Calculated properties

Mn$_6$RuPt intermetallic (P4/mmm) was studied in DFT (r2SCAN) (remark: metallic, and in good metals electrons carry most of the heat), where its bulk/shear modulus ratio equals 1.61, its longitudinal speed of sound equals 5.03 km s⁻¹, its sound velocity v$_T$ (shear mode) equals 2.93 km s⁻¹, its mean sound velocity v$_m$ equals 3.25 km s⁻¹, its Θ$_D$ equals 401 K and its glass limit of κ$_{lat}$ equals 1.0 W/m·K.

Within DFT (r2SCAN), Y$_2$AgZn$_4$Al$_3$ intermetallic (P-4m2) (remark: metallic, and in good metals electrons carry most of the heat) is found to have a bulk/shear modulus ratio of 2.08, a longitudinal speed of sound of 4.98 km s⁻¹, a sound velocity v$_T$ (shear mode) of 2.70 km s⁻¹, a mean sound velocity v$_m$ of 3.01 km s⁻¹, a Θ$_D$ of 339 K and a glass limit of κ$_{lat}$ of 0.82 W/m·K.

Co2Ge3Se3 (R-3) was studied in DFT (r2SCAN), where its bulk/shear modulus ratio equals 1.34, its longitudinal speed of sound equals 5.65 km s⁻¹, its sound velocity v$_T$ (shear mode) equals 3.45 km s⁻¹, its mean sound velocity v$_m$ equals 3.81 km s⁻¹, its Θ$_D$ equals 435 K and its glass limit of κ$_{lat}$ equals 1.0 W/m·K.

Within DFT (r2SCAN), TaMn2Pt3 (P4/mmm) (remark: metallic, and in good metals electrons carry most of the heat) is found to have a bulk/shear modulus ratio of 1.95, a longitudinal speed of sound of 4.61 km s⁻¹, a sound velocity v$_T$ (shear mode) of 2.54 km s⁻¹, a mean sound velocity v$_m$ of 2.83 km s⁻¹, a Θ$_D$ of 341 K and a glass limit of κ$_{lat}$ of 0.88 W/m·K.

CH3EuO7S (P41) was studied in r2SCAN+rVV10, where its bulk/shear modulus ratio equals 2.04, its longitudinal speed of sound equals 5.21 km s⁻¹, its sound velocity v$_T$ (shear mode) equals 2.84 km s⁻¹, its mean sound velocity v$_m$ equals 3.16 km s⁻¹, its Θ$_D$ equals 430 K and its glass limit of κ$_{lat}$ equals 1.3 W/m·K.

Within r2SCAN+rVV10, La$_8$As$_3$PSe$_4$ (R-3m) (remark: metallic, and in good metals electrons carry most of the heat) is found to have a bulk/shear modulus ratio of 1.76, a longitudinal speed of sound of 4.62 km s⁻¹, a sound velocity v$_T$ (shear mode) of 2.62 km s⁻¹, a mean sound velocity v$_m$ of 2.92 km s⁻¹, a Θ$_D$ of 284 K and a glass limit of κ$_{lat}$ of 0.59 W/m·K.

Ba2YCrO6 (Fm-3m) was studied in r2SCAN+U, where its bulk/shear modulus ratio equals 3.49, its longitudinal speed of sound equals 5.82 km s⁻¹, its sound velocity v$_T$ (shear mode) equals 2.65 km s⁻¹, its mean sound velocity v$_m$ equals 2.99 km s⁻¹, its Θ$_D$ equals 370 K and its glass limit of κ$_{lat}$ equals 1.1 W/m·K.

Within r2SCAN+rVV10, AlC3NH8Cl2 (P-1) is found to have a bulk/shear modulus ratio of 1.92, a longitudinal speed of sound of 3.49 km s⁻¹, a sound velocity v$_T$ (shear mode) of 1.94 km s⁻¹, a mean sound velocity v$_m$ of 2.16 km s⁻¹, a Θ$_D$ of 288 K and a glass limit of κ$_{lat}$ of 0.82 W/m·K.

the scandium ruthenium silicide Sc$_3$RuSi$_3$ (C2/m) was studied in DFT (r2SCAN) (remark: metallic, and in good metals electrons carry most of the heat), where its bulk/shear modulus ratio equals 1.57, its longitudinal speed of sound equals 7.21 km s⁻¹, its sound velocity v$_T$ (shear mode) equals 4.23 km s⁻¹, its mean sound velocity v$_m$ equals 4.69 km s⁻¹, its Θ$_D$ equals 539 K and its glass limit of κ$_{lat}$ equals 1.3 W/m·K.

Y$_5$PdCu$_4$ intermetallic (P4/mmm) was studied in DFT (r2SCAN) (remark: metallic, and in good metals electrons carry most of the heat), where its bulk/shear modulus ratio equals 2.19, its longitudinal speed of sound equals 4.45 km s⁻¹, its sound velocity v$_T$ (shear mode) equals 2.37 km s⁻¹, its mean sound velocity v$_m$ equals 2.65 km s⁻¹, its Θ$_D$ equals 286 K and its glass limit of κ$_{lat}$ equals 0.67 W/m·K.

Within DFT (r2SCAN), Ti$_4$MoCo intermetallic (Cmmm) (remark: metallic, and in good metals electrons carry most of the heat) is found to have a bulk/shear modulus ratio of 2.26, a longitudinal speed of sound of 5.92 km s⁻¹, a sound velocity v$_T$ (shear mode) of 3.13 km s⁻¹, a mean sound velocity v$_m$ of 3.50 km s⁻¹, a Θ$_D$ of 416 K and a glass limit of κ$_{lat}$ of 1.1 W/m·K.

HfTiAs2Te2 (Imm2) was studied in DFT (r2SCAN) (remark: metallic, and in good metals electrons carry most of the heat), where its bulk/shear modulus ratio equals 1.30, its longitudinal speed of sound equals 4.62 km s⁻¹, its sound velocity v$_T$ (shear mode) equals 2.84 km s⁻¹, its mean sound velocity v$_m$ equals 3.14 km s⁻¹, its Θ$_D$ equals 336 K and its glass limit of κ$_{lat}$ equals 0.74 W/m·K.

the yttrium copper indium selenide Y$_2$CuInSe$_4$ (Cmcm) was studied in r2SCAN+rVV10, where its bulk/shear modulus ratio equals 1.94, its longitudinal speed of sound equals 3.99 km s⁻¹, its sound velocity v$_T$ (shear mode) equals 2.20 km s⁻¹, its mean sound velocity v$_m$ equals 2.46 km s⁻¹, its Θ$_D$ equals 250 K and its glass limit of κ$_{lat}$ equals 0.55 W/m·K.

Pb$_3$P$_4$O$_{13}$ (P-1) was studied in DFT (r2SCAN), where its bulk/shear modulus ratio equals 2.21, its longitudinal speed of sound equals 4.06 km s⁻¹, its sound velocity v$_T$ (shear mode) equals 2.16 km s⁻¹, its mean sound velocity v$_m$ equals 2.41 km s⁻¹, its Θ$_D$ equals 299 K and its glass limit of κ$_{lat}$ equals 0.81 W/m·K.

Within DFT (r2SCAN), ZrTi4In (Cmmm) (remark: metallic, and in good metals electrons carry most of the heat) is found to have a bulk/shear modulus ratio of 2.46, a longitudinal speed of sound of 5.16 km s⁻¹, a sound velocity v$_T$ (shear mode) of 2.65 km s⁻¹, a mean sound velocity v$_m$ of 2.97 km s⁻¹, a Θ$_D$ of 331 K and a glass limit of κ$_{lat}$ of 0.82 W/m·K.

Within DFT (r2SCAN), SrIn intermetallic (I4/mmm) (remark: metallic, and in good metals electrons carry most of the heat) is found to have a bulk/shear modulus ratio of 1.53, a longitudinal speed of sound of 3.39 km s⁻¹, a sound velocity v$_T$ (shear mode) of 2.01 km s⁻¹, a mean sound velocity v$_m$ of 2.22 km s⁻¹, a Θ$_D$ of 206 K and a glass limit of κ$_{lat}$ of 0.40 W/m·K.